Simulation summary

Task: estimate the DFT-LDA result for MgAg4Zn2Ga (P4/mmm) (on the lattice of MgPd4Zn2Ga).
Answer: DOS near E_F (about ±0.2 eV) 0.233 states/eV per atom

Q: What does r²SCAN give for a neutral O vacancy in TlPO4 (Cmcm) (site 8f at 0 0.26 0.07, O-rich)?
A: The defect formation energy is 3.2 eV.

Q: What does r2SCAN+U give for MnNpTiO6 (P-31c)?
A: The electron mass m* in the basal (ab) plane is 4.5 m0 and the electron effective mass along c is 6.6 m0.

Q: What does SOGGA give for Ta₄AlC₂As (P6̄m2, hexagonal)?
A: The atomic volume is 14 Å^3/atom.

Q: What does r²SCAN give for Cr₄GeSe₈ (F4̄3m, cubic)?
A: The plasmonic figure of merit −ε′/ε″ at 633 nm is 0.00, the R at 633 nm is 37 %, the average interband ε_2 from 800 to 2500 nm is 5.2, the average 700–1350 nm optical absorption per particle volume for a small spherical nanoparticle in water is 3.17 μm² per μm³ and the average 400–700 nm optical absorption per particle volume for a small spherical nanoparticle in water is 9.3 μm² per μm³.

Task: estimate the r²SCAN result for LiAtO₃ (P6₃, hexagonal).
Answer: energy above hull (E_hull) 26 meV per atom, theoretical density 6.99 g/cm³ and heat of formation with spin-orbit effects included -0.881 eV per atom

Q: What does r²SCAN give for MgRuSn₂ (Fm3̄m, cubic)?
A: The atomic volume is 19 Å^3/atom.

Q: What does HSE give for Ca₂Si₃O₈ (P2₁/c, monoclinic)?
A: The atomic volume is 14 Å^3/atom.